{"formula": "C16H17NO4", "sg": "P21", "xc": "r2SCAN+rVV10", "energy above hull [meV/atom]": 190, "cohesive energy [eV/atom]": 4.96, "density [g/cm³]": 1.40}
{"formula": "AlCrS3", "sg": "Pnma, #62", "xc": "DFT-r2SCAN", "energy above hull [meV/atom]": 0.0, "cohesive energy [eV/atom]": 4.35, "density [g/cm³]": 2.82}
{"formula": "CuMnIrO6", "sg": "C2/c, #15", "xc": "r2SCAN+U", "energy above hull [meV/atom]": 79, "density [g/cm³]": 7.41, "formation energy with spin-orbit coupling [eV/atom]": -1.111}
{"formula": "Ag7AsS6", "sg": "P213", "xc": "DFT-r2SCAN", "energy above hull [meV/atom]": 0.0, "cohesive energy [eV/atom]": 3.06, "density [g/cm³]": 5.85, "measured": "density = 5.96 g/cm³ (billingsleyite)"}